{"compound": "ZnCdPt2", "space_group": "P4/mmm", "method": "r²SCAN", "calculated band gap including spin-orbit coupling [eV]": 0.00}
{"compound": "Cs4Rb3AgCl8", "space_group": "C2/m", "method": "HSE06", "calculated band gap including spin-orbit coupling [eV]": 4.64}
{"compound": "Sn5Te7", "space_group": "C2/m", "method": "HSE06", "calculated band gap including spin-orbit coupling [eV]": 0.00}
{"compound": "Mg2ScTa3N6", "space_group": "C2/m", "method": "HSE06", "calculated band gap including spin-orbit coupling [eV]": 0.00}